[MACE-MPA-0 (machine-learned potential)] CoTi2YH6 (#38): volume of the unit cell (Z = 2) = 172.0 Å³
[DFT-PBEsol] Zr2AlN (P63/mmc): unit cell volume = 128.8 Å³, number of atoms in the cell = 8
[DFT-r2SCAN] aluminium monoxycarbide (Al2CO) (#122): conventional cell volume (16 atoms) = 178.7 Å³
[DFT-r2SCAN] In3AsSb2 (Imm2): cell volume (Z = 2) = 395.0 Å³, volume per atom = 32.91 Å³
[vdW-DF] ordered Zr0.5Ti0.5O2 (#65): volume of the conventional unit cell (12 atoms) = 146.0 Å³
[DFT-r2SCAN] scheelite-type barium tungsten oxide (#88): cell volume V (Z = 4) = 404.6 Å³, volume per atom = 16.86 Å³
[DFT-PBE] Ge3Si (P-4m2): unit cell volume = 91.88 Å³, number of formula units Z = 1
[DFT-PBEsol] chromous phosphide (Cr3P2) (#127): volume of the unit cell (10 atoms) = 114.7 Å³, volume per atom = 11.47 Å³